First-principles data

Calculations on La3Ni2B14 [I4/mmm] with r²SCAN yield a density ρ of 5.57 g/cm^3, a formation energy with respect to competing phases of 91 meV per atom, a cohesive energy of 6.19 eV per atom and an electronic DOS g(EF) of 0.28 per eV per atom.